- RbB5O6(OH)4·2H2O (Aea2), (100) surface, ending in H over O, O (out of O2H), OH (out of O2H), B, B and O, from the bulk band edges: hybrid DFT (HSE06) E_vac − E_CBM 1.05 eV
- Ba1 In2 La2 Mg2 (R-3m, no. 166): DFT (r2SCAN) resistivity × MFP, worst axis 169 ×10⁻¹⁶ Ω m²